Within r2SCAN+rVV10, RuPS (P213) is found to have a first-step mass loss due to S release of 19.5 %.